According to r²SCAN, Ruddlesden-Popper barium orthoplumbate (space group I4/mmm, #139) has a shear elastic modulus of 47.5 GPa, a modulus of elasticity in tension of 123 GPa, a Poisson ratio (ν) of 0.29, a ρ of 7.29 g cm⁻³, a B of 96.6 GPa and an elastic anisotropy (universal index) of 0.18. As measured, it has a density of 7.34 g/cm³ (tetragonal).
According to r²SCAN, trigonal La₃MgGa₂ (space group P-3m1, #164) has a La 5d contribution to N(EF) in states per eV per La atom of 0.86, a La 4f contribution to N(EF) in states per eV per La atom of 0.087, a Ga 4s contribution to N(EF) in states per eV per Ga atom of 0.030 and a Ga 4p contribution to N(EF) in states per eV per Ga atom of 0.33.